Cd5OS4 (I-4) by r2SCAN+rVV10 => heat of formation -0.8 eV/atom
Hf2ZrSnSeS7 (P1) by rev-vdW-DF2 => heat of formation -1.3 eV/atom
ScSH (P-6m2) by RPA@r2SCAN => heat of formation -1.6 eV/atom
Pd3NiSe8 (C2/m) by rVV10 => heat of formation -0.3 eV/atom
Sr3PbNiO6 (R-3c) by r2SCAN+U => heat of formation -2.3 eV/atom
LuInGa2N4 (I-4) by optB88-vdW => heat of formation -0.7 eV/atom
Ag2BeSnS4 (I-4) by r²SCAN => heat of formation -0.5 eV/atom
LuTlSSe (P-6m2) by SevenNet-l3i5 (machine-learned potential) => heat of formation -1.4 eV/atom
K2Ni3F8 (P21/c) by r2SCAN+U => heat of formation -2.5 eV/atom
Sc4SiO8 (C2/m) by r²SCAN => heat of formation -3.5 eV/atom
ReFe2Si (Fm-3m) by OFR2 => heat of formation 0.0 eV/atom
Sr4BiSbO (I4mm) by r2SCAN+rVV10 => heat of formation -1.8 eV/atom
La8SiAs3Te4 (R-3m) by r2SCAN+rVV10 => heat of formation -1.8 eV/atom
HgSe (P1), spin polarization neglected by r2SCAN+rVV10 => heat of formation -0.2 eV/atom; vs measured: HgSe (α, F-43m): formation enthalpy -60 kJ/mol (298.15 K, third-law evaluation, gas flow vapour pressure)
Sr2LaZn9 (R-3m) by r²SCAN => heat of formation -0.2 eV/atom
Ga2Al4P3As3 (P3m1) by PBEsol => heat of formation -0.4 eV/atom
M'-GdTaO4 by r²SCAN => heat of formation -3.5 eV/atom
Sc2V4Zn3N3 (C2/c) by r²SCAN => heat of formation -1.0 eV/atom
La3HfSb5 (P63/mcm) by r2SCAN+rVV10 => heat of formation -1.2 eV/atom
CsTa3O6(SeO3)2 (P-3m1) by r²SCAN => heat of formation -2.3 eV/atom
Ca3La4O9 (R32) by r²SCAN => heat of formation -3.3 eV/atom
Ti3AlP (Cmcm) by LDA (remark: doubtful: it includes the strain energy of another functional's geometry) => heat of formation -0.6 eV/atom
RbPaSe2S (P4/mmm) by r2SCAN+rVV10 => heat of formation -1.7 eV/atom
SmCoC2 (Cc) by r²SCAN => heat of formation -0.4 eV/atom